First-principles data

## cubic TaIrBa2O6 (Fm-3m), iridium-193 Mössbauer spectra
DFT (r2SCAN) results
Ir isomer shift δ (vs. Ir metal): -2.25 mm/s
electric quadrupole splitting at the iridium nucleus: 0.00 mm/s